r2SCAN, from the Fermi surface run on In3Ti in I4/mmm, no. 139 finished: average Drude plasma frequency = 3.98 eV